Calculated properties

formula & symmetry & functional & remark & magnetic moment [μB per formula unit] \\
\hline
Rb2Pt3O4 & R-3m & HSE06 & - & 0.00 \\
TaNF & C2/m & r²SCAN & - & 0.00 \\
MgB2O4 (magnesium metaborate) & C2/c & HSEsol & - & 0.00 \\
Ti3Ga5 & Pmmm & r²SCAN & - & 0.00 \\
FeCo3Ge & Cmcm & r²SCAN & - & 7.57 \\
DyCu3Ga2 & P6/mmm & r²SCAN & other calculations of this phase find no net moment & 4.84 \\
Pt5CoSi2Ge & Pm & PBEsol & - & 0.48 \\
MnNb2Rh3 & P4/mmm & r2SCAN+rVV10 & not the ground state & 4.44 \\
RbNa2Bi3Te3S3 & C2/m & r2SCAN+rVV10 & - & 0.00 \\
Mg2InB3 & P-6m2 & r²SCAN & - & 0.00 \\
La2CuSiN4 & P4mm & r²SCAN & - & 0.00 \\
YSnAs2 & R-3m & r2SCAN+rVV10 & - & 0.00 \\